With DFT (r2SCAN), we obtain for Fr2CuAgS4 in Amm2, no. 38 a volume per atom of 38.4 A^3/atom.